When F-43m ZnS(100) on R-3m CdCN2(01-12) is calculated with r2SCAN+rVV10, the interface separation energy is 0.702 J/m2, the shortest distance across the interface is 2.08 Å and the interface dipole potential is 0.819 eV.

We ran r2SCAN+rVV10 on a LiPd(10-11) [P-6m2]/Mg(0001) [P6₃/mmc] junction and found that its interface separation energy is 2.07 J/m2, its shortest distance across the interface is 2.61 Å and its V_CPD is -0.0946 eV.

We ran r2SCAN+rVV10 on a V₂AlC(0001) [P6₃/mmc]/Ti₈C₅(0001) [R-3m] junction and found that its interface separation energy is 5.47 J/m2, its shortest distance across the interface is 1.97 Å and its V_CPD is -0.07 eV.

When a CuAlS₂(110) [I-42d]/Bi₄Ge₃O₁₂(110) [I-43d] junction is calculated with r2SCAN+rVV10, the interface separation energy is 0.95 J/m2, the shortest distance across the interface is 1.75 Å and the interface dipole potential is 1.31 eV.

When a BaTiO₃(100) [Amm2]/InSe(0001) [P-6m2] junction is calculated with r2SCAN+rVV10, the interface separation energy is 0.34 J/m2, the shortest distance across the interface is 2.99 Å and the interface dipole potential is 0.13 eV.

When a Mo(100) [Im-3m]/GaF₃(01-12) [R-3c] junction is calculated with r2SCAN+rVV10 (remark: this method failed a lab check: work of separation), the interface separation energy is 1.82 J/m2.

When a TiAl(110) [P4/mmm]/Ga₂AsP(100) [P-4m2] [zincblende (110)] junction is calculated with r2SCAN+rVV10 (remark: this method failed a lab check: work of separation), the interface separation energy is 1.91 J/m2.

When a Sb₂Se₃(100) [Pnma]/KI(110) [Fm-3m] junction is calculated with r2SCAN+rVV10, the interface separation energy is 0.187 J/m2, the shortest distance across the interface is 3.37 Å and the interface dipole potential is 0.281 eV.

When Pm-3m LaPd3(100) on F-43m TbNiSb(100) is calculated with r2SCAN+rVV10 (remark: this method failed a lab check: work of separation), the interface separation energy is 2.81 J/m2.

We ran r2SCAN+rVV10 on P4mm BaTiO3(210) on R-3m RbYS2(10-14) and found that its interface separation energy is 1.41 J/m2, its shortest distance across the interface is 2.26 Å and its interface dipole potential is 0.16 eV.

We ran r2SCAN+rVV10 on Ta(110) in contact with KBr(001) (remark: this method failed a lab check: a work of adhesion's change between two substrates) and found that its work of interfacial separation per unit area is 0.44 J/m2, its work of adhesion (capped at twice the metal surface energy) is 0.44 J/m2 and its Young's contact angle is 148 degrees.

We ran r2SCAN+rVV10 on a MoB₂(10-14) [R-3m]/RuO₂(110) [P4₂/mnm] junction, coincidence cell 2 and found that its interface separation energy is 3.13 J/m2, its shortest distance across the interface is 1.37 Å and its V_CPD is -0.750 eV.

When P63mc AlN(11-20) on F-43m AlP(110) is calculated with r2SCAN+rVV10, the interface separation energy is 1.43 J/m2, the shortest distance across the interface is 1.85 Å and the interface dipole potential is -1.02 eV.

We ran r2SCAN+rVV10 on a GeSb₂Te₄(0001) [R-3m]/Cu₂CdSnTe₄(101) [I-42m] junction and found that its interface separation energy is 0.294 J/m2, its shortest distance across the interface is 3.47 Å and its interface dipole potential is -0.259 eV.

When a PdCu₃(100) [Pm-3m]/RuS₂(100) [Pa-3] junction is calculated with r2SCAN+rVV10 (remark: this method failed a lab check: work of separation), the interface separation energy is 2.10 J/m2.

When an Ag(111) [Fm-3m]/AgGaTe₂(101) [I-42d] junction is calculated with r2SCAN+rVV10 (remark: this method failed a lab check: work of separation), the interface separation energy is 0.984 J/m2.